Simulation summary

When C12H12Ag2CoN8 (space group P-421c) is calculated with r²SCAN+rVV10, the magnetic moment is 3.00 μB per formula unit.
We ran r²SCAN on YAlF6 (space group R-3) and found that its net moment per formula unit is 0.00 μB.